Co3CuN (Pm-3m)
functional: PBEsol+DMFT
linear specific heat coefficient γ: 111.55 mJ/(mol K²)